DFT results

Ge4 S2 Se1 Sn4 Te5 (space group P2/m) / PBEsol / volume of the conventional unit cell 412.7 Å³ / number of atoms in the cell 16 / volume per atom 25.80 Å³
As2 Hg1 (space group Pna2_1) / PBEsol / volume of the conventional unit cell 325.7 Å³ / number of formula units Z 4 / volume per atom 27.14 Å³
Cs2NaLuCl6 double perovskite / PBE / volume of the conventional unit cell (Z = 4) 1268 Å³
Ga1 N2 Y1 (space group P3m1) / PBE / volume of the conventional unit cell 61.06 Å³ / number of formula units Z 1
In2 S1 Sn1 (space group I-42d) / LDA / volume of the conventional unit cell 481.0 Å³ / number of atoms in the cell 16 / volume per atom 30.07 Å³
Ir1 Mg1 Zn1 (space group Imma) / optB86b-vdW / volume of the conventional unit cell 189.7 Å³ / number of formula units Z 4
N2 W1 (space group P-6m2) / r2SCAN+SOC / volume of the conventional unit cell (Z = 1) 28.52 Å³
Hf3 Te2 (space group I4/mmm) / r2SCAN+D3(BJ) / volume of the conventional unit cell (Z = 2) 246.8 Å³
Sc4InAl2GaN8 (space group P2/m) / PET-OMAD-S (machine-learned potential) / volume of the conventional unit cell 167.9 Å³ / number of formula units Z 1
Fe1 La2 O6 Ti1 (space group P2_1/c) / SevenNet-l3i5 (machine-learned potential) / volume of the conventional unit cell (Z = 2) 256.1 Å³
Hf1 N8 Zr5 (space group R-3m) / r2SCAN / volume of the conventional unit cell (hexagonal axes) 569.1 Å³ / number of atoms in the cell 42
Cu3 Ni3 Ti2 (space group R32) / PBEsol / volume of the conventional unit cell (hexagonal axes) 289.1 Å³ / number of formula units Z 3 / volume per atom 12.05 Å³
Bi2 Er1 Li3 (space group P-3m1) / SevenNet-0 (machine-learned potential) / volume of the conventional unit cell 136.1 Å³ / number of formula units Z 1
Se6 Ti1 V1 Zr1 (space group Cm) / r2SCAN+D3(BJ) / volume of the conventional unit cell 417.7 Å³ / number of atoms in the cell 18
Ag3 Co2 Cu1 (space group P2/m) / PBEsol / volume of the conventional unit cell (6 atoms) 83.34 Å³ / volume per atom 13.89 Å³
La2Lu2N3F3 (space group Pm) / r2SCAN / volume of the conventional unit cell (10 atoms) 157.6 Å³ / volume per atom 15.76 Å³